Computed values

When Pd8GaGe2 [C2/m] is calculated with DFT (r2SCAN), the elastic constant (C46) is 2.9 GPa.
We ran DFT (r2SCAN) on Rh3Zn2Ga [Cmmm, no. 65] and found that its field gradient Vzz (Ga) is -0.47 ×10²¹ V/m², its field gradient's asymmetry (Ga) is 0.19, its quadrupole coupling size (Ga) is 1.93 MHz and its highest NQR line (Ga) is 0.973 MHz.
We ran DFT (r2SCAN) on Sc2RhCu [Pmma, no. 51] and found that its spin polarisation of the current, negative for the minority spin is 0.00 %, its lowest plasma frequency of any direction is 3.69 eV, its highest plasma frequency of any direction is 5.08 eV, its resistivity times mean free path is 12.7 10⁻¹⁶ Ω m², its resistivity times mean free path, along the best axis is 10.2 10⁻¹⁶ Ω m² and its resistivity times mean free path, along the worst axis is 18.5 10⁻¹⁶ Ω m².
When Fr2ScInI6 [Fm-3m, no. 225] is calculated with DFT (r2SCAN) (remark: without LO-TO splitting), the highest zone-center phonon is 193 cm⁻¹.
When SrBi2SnO6 [R3, no. 146] is calculated with DFT (r2SCAN), the formation energy is -1.80 eV per atom.
We ran DFT (r2SCAN) on CaTeO3 [P21] and found that its lattice thermal conductivity in its best direction at 300 K by the Boltzmann equation in r2SCAN is 1.27 W/(m K).
We ran DFT-LDA on ordered SnSe0.5S0.25Te0.25 [Cmmm, no. 65] (on the lattice of Pb4Se2STe) and found that its lowest optical phonon at the zone centre (negative if imaginary) is -61.46 cm⁻¹.
When Co15Pt5Cu3Ga [P-3m1, no. 164] is calculated with DFT (r2SCAN) (remark: the magnetic order is undecided), the magnetic moment is 1.25 μB per atom.
When Ca5YTe6 [C2/m, no. 12] is calculated with r2SCAN+rVV10 (remark: metallic, and in good metals electrons carry most of the heat), the bulk over shear modulus is 1.56, the longitudinal sound speed is 4.25 km/s, the transverse sound speed is 2.50 km/s, the mean sound speed is 2.77 km/s, the Debye temperature is 262 K and the minimum lattice thermal conductivity is 0.52 W/(m K).
We ran DFT (r2SCAN) on Li2Ba2Pb7(P4O13)2(P2O7)2 [P-1] and found that its energy above hull is 0.0 meV/atom, its cohesive energy is 5.23 eV/atom, its density is 5.23 g/cm³ and its formation energy with spin-orbit coupling is -2.313 eV/atom.
We ran hybrid DFT (HSE06) on AlCrSnO6 [P42nm] and found that its calculated band gap is 0.92 eV.
When ThAg2P2 [P-3m1, no. 164] is calculated with DFT (r2SCAN), the distance to the next valence band is 0.00 eV.
When NaIO2F2 [Cmcm] (at 300 K) is calculated with DFT (r2SCAN), the lattice thermal conductivity within one 100 nm grain (a) is 1.6 W/(m K), the lattice thermal conductivity within one 100 nm grain (b) is 0.97 W/(m K) and the lattice thermal conductivity within one 100 nm grain (c) is 1.7 W/(m K).
We ran r2SCAN with HSE06 band edges on Si vacancy in 3C-SiC [F-43m] (in the growth that favours it most) (remark: further charges may be stable) and found that its formation energy with Fermi level in mid gap is 5.27 eV.
We ran DFT (r2SCAN) on Pt2GeSi2 [P21/m, no. 11] and found that its reflectance (450 nm) is 49 %, its reflectance (550 nm) is 53 %, its reflectance (633 nm) is 55 % and its reflectance (650 nm) is 56 %.
We ran DFT (r2SCAN) on NaZn(SO4)F [C2/c] and found that its field gradient Vzz (F) is 9.79 ×10²¹ V/m² and its field gradient's asymmetry (F) is 0.47.
When Chevrel-phase Mo3Se4 is calculated with DFT (r2SCAN), the permittivity at 633 nm (ε1) is 15 and the permittivity at 633 nm (ε2) is 13.
We ran DFT (r2SCAN) on the (01-12) surface of SnTe [R3m] and found that its surface energy is 0.19 J/m².
We ran r2SCAN+rVV10 on RbLaS2 [R-3m, no. 166] and found that its mean phonon frequency (Rb) is 80 cm-1, its mean phonon frequency (La) is 112 cm-1 and its mean phonon frequency (S) is 196 cm-1.
We ran DFT (r2SCAN) on V6CrNi [Cmmm, no. 65] and found that its shear modulus is 57.6 GPa, its Young's modulus is 158 GPa, its Poisson ratio is 0.37, its density is 6.89 g/cm³, its hydrostatic bulk modulus is 199 GPa and its universal anisotropy index is 1.2.
When Se substituting for B in Nb3B2 [P4/mbm] (1 in 12) is calculated with HISS, the density of states within about 0.4 eV of the Fermi level is 0.220 states/eV per atom.
When H4N2SO2 [Fdd2, no. 43] is calculated with r2SCAN+rVV10, the bulk modulus is 22 GPa.
We ran TPSS on W2FeB2 [P4/mbm, no. 127] (+1% uniaxial strain along [001]) and found that its magnetic moment is 0.36 μB per atom.
When KMn2InBr6 [C2/c, no. 15] is calculated with r2SCAN+U+rVV10, the calculated band gap is 2.87 eV.